First-principles data

When RhSe4 [P2_1/c, no. 14] is calculated with r2SCAN+rVV10, the closest Se–Se contact distance is 2.37 Å and the Rh–Se nearest-neighbor distance is 2.45 Å.